1. monoclinic Ti6PdAl3 in P21/m, #11: r2SCAN largest spin moment within a sphere 0.67 μB
2. hexagonal Hf3Ni4Si2 in P-62m, #189: r2SCAN states at Fermi level with spin-orbit coupling 0.83 per eV per atom, cohesive energy with spin-orbit coupling 5.77 eV/atom
3. tetragonal CaCo2Si2 in I4/mmm, #139: r2SCAN mean linear thermal expansion (100 K) 4.7 ppm/K, mean linear thermal expansion (200 K) 8.6 ppm/K, mean linear thermal expansion (300 K) 9.9 ppm/K, mean linear thermal expansion (400 K) 10.5 ppm/K, mean linear thermal expansion (500 K) 10.8 ppm/K, mean linear thermal expansion (700 K) 11.1 ppm/K
4. Sr4Bi2O in I4/mmm, O vacancy: r2SCAN+rVV10 with HSE06 band edges (remark: further charges may be stable; By its imaginary polar vibration the perfect crystal would distort at 0 K, and these numbers are for the undistorted form) emission width at 300 K (hole capture at charge 0) 0.29 eV
5. amorphous Ti59Mo27Pd14: r2SCAN (remark: a learned potential made the glass) density 6.982 g/cm³, mean coordination 12.655, mean bond length 2.883 Å, formation energy -0.057 eV/atom
6. BaTiO3–Na0.5K0.5NbO3 heterointerface, coherently strained to (001)-oriented PbTi0.5Ge0.5O3: a dielectric-dependent hybrid + spin-orbit coupling (remark: this method failed a lab check: barrier for electrons) electron barrier from the first layer into the second -0.424 eV
7. Cs2LiIrCl6 in Fm-3m: PET-MAD-S 1.6 (machine-learned potential) lowest optical phonon at the zone centre (negative if imaginary) 62.22 cm⁻¹
8. monoclinic Rh2Sn5 in C2/c, #15: r2SCAN electrons per atom (filled shells, Rh 4d) 8.5, band centre from the Fermi level (filled shells, Rh 4d) -2.69 eV, electrons per atom (filled shells, Sn 5s) 1.5, band centre from the Fermi level (filled shells, Sn 5s) -7.26 eV, electrons per atom (filled shells, Sn 5p) 2.4, band centre from the Fermi level (filled shells, Sn 5p) -3.47 eV
9. Cu2HgGeTe2Se2 in C2, N on Te's site, in the growth that favours it most: r2SCAN+rVV10 with HSE06 band edges formation energy with Fermi level at valence band top (charge 0) 3.07 eV, formation energy with Fermi level at valence band top (charge -1) 3.13 eV
10. tetragonal CaY2SnC in P4/mmm, #123: r2SCAN mean Bader charge (Ca) 1.33 e, mean Bader charge (Y) 1.65 e, mean Bader charge (Sn) -2.30 e, mean Bader charge (C) -2.34 e
11. half-Heusler DyNiBi, p-type carriers: HSE06 Seebeck coefficient at 600 K (doping 1e+18 per cm³) 110 μV/K, Seebeck coefficient at 600 K (doping 1e+19 per cm³) 256 μV/K, Seebeck coefficient at 600 K (doping 1e+20 per cm³) 144 μV/K, Seebeck coefficient at 600 K (doping 1e+21 per cm³) 42 μV/K
12. amorphous Ge0.25As0.24Te0.51: r2SCAN+rVV10 (remark: a learned potential made the glass) harmonic heat capacity (100 K) 0.186 J/(g K), harmonic heat capacity (150 K) 0.214 J/(g K), harmonic heat capacity (200 K) 0.227 J/(g K), harmonic heat capacity (250 K) 0.233 J/(g K), harmonic heat capacity (300 K) 0.237 J/(g K), harmonic heat capacity (400 K) 0.241 J/(g K)
13. tetragonal Mg3Ag4 in I4/mmm, #139, (101) facet, Ag termination above Ag and Mg: r2SCAN work function 3.9 eV
14. monoclinic ScPt3Ge2 in C2/m, #12: r2SCAN nearest neighbours (Pt–Ge) 2.36 Å, nearest neighbours (Sc–Pt) 2.84 Å, nearest neighbours (Sc–Ge) 2.92 Å
15. tetragonal Na2Li(NH2)3 in P42/m, #84, hydrogen self-interstitial (H_i), at the chemical potentials of the host's decomposition phases: r2SCAN with HSE06 band edges formation energy with Fermi level at valence band top (charge +1) -2.12 eV, formation energy with Fermi level at valence band top (charge -1) 4.30 eV
16. ZrNI on SbI3: r2SCAN+rVV10 with HSE06 band edges (remark: this method failed a lab check: barrier for holes) hole barrier from the lower sheet into the upper -1.07 eV
17. InSb0.3125P0.6875–Ga0.3125In0.6875As heterointerface, coherently strained to (001)-oriented InAs: HSE06 + spin-orbit coupling hole barrier from the first layer into the second 0.027 eV, calculated second layer's gap 0.205 eV
18. tetragonal ScHfZnCd in P4mm, #99: PET-OMat-S (machine-learned potential) energy of formation -0.2 eV per atom
19. tetragonal Ti3TaCN3 in P4/mmm, #123: SevenNet-l3i5 (machine-learned potential) (remark: without LO-TO splitting) top optical phonon 599 cm⁻¹
20. A-type Y2O3, yttrium self-interstitial (Y_i), under the most favorable growth conditions for the defect: r2SCAN with HSE06 band edges formation energy with Fermi level at valence band top (charge +3) -7.58 eV, formation energy with Fermi level at valence band top (charge +2) -3.26 eV, formation energy with Fermi level at valence band top (charge +1) 1.21 eV, formation energy with Fermi level at valence band top (charge 0) 6.24 eV, formation energy with Fermi level at valence band top (charge -1) 11.82 eV
21. orthorhombic Ti5Co6Pd in Cmmm, #65: r2SCAN elastic constant (C44) 95.8 GPa, elastic constant (C55) 100 GPa, elastic constant (C66) 54.3 GPa
22. UPdGe in Pnma, (100) surface, ending in U over PdGe: r2SCAN surface energy 1.4 J/m²
23. tetragonal Rb3CdH5 in I4/mcm, #140: r2SCAN energy of formation -0.2 eV per atom
24. orthorhombic Mg2InSbN4 in Pmn21, #31, tin-on-indium substitution (SnIn): DD-RSH-CAM transition level above valence band (+1/0) 2.67 eV, transition level below conduction band (+1/0) 0.03 eV
25. triclinic Hf3ZrO8 in P-1, #2, dysprosium-on-zirconium substitution (DyZr): r2SCAN with HSE06 band edges (remark: 4f levels left out) transition level above valence band (0/-1) 0.76 eV, transition level below conduction band (0/-1) 4.75 eV
26. tetragonal Sr2ZrIr4Ge3 in P-4m2, #115: r2SCAN nearest neighbours (Ir–Ge) 2.49 Å, nearest neighbours (Zr–Ir) 2.63 Å, nearest neighbours (Sr–Ge) 3.24 Å
27. monoclinic Ga4SiO8 in C2/m, #12, antisite gallium on the silicon sublattice (GaSi), under the most favorable growth conditions for the defect: r2SCAN with HSE06 band edges (remark: further charges may be stable) formation energy with Fermi level at valence band top (charge -1) 2.00 eV
28. RbK6O2 in Ibam: r2SCAN+rVV10 volume 53 Å³ per atom
29. tetragonal SrLa2In3 in P4/mmm, #123: r2SCAN resistivity times mean free path along worst axis 41.2 ×10⁻¹⁶ Ω m²
30. tetragonal ScPt7Si2 in I4/mmm, #139: r2SCAN electrons per atom (filled shells, Sc 3d) 1.8, band centre from the Fermi level (filled shells, Sc 3d) -3.10 eV, electrons per atom (filled shells, Pt 5d) 9.0, band centre from the Fermi level (filled shells, Pt 5d) -3.71 eV, electrons per atom (filled shells, Si 3p) 2.8, band centre from the Fermi level (filled shells, Si 3p) -5.40 eV
31. cubic In7Te in Fm-3m, #225: r2SCAN volume 28 Å³ per atom
32. Y3Au3Sb4 in I-43d, interstitial H, in the growth that favours it most: r2SCAN with HSE06 band edges formation energy with Fermi level in mid gap 1.30 eV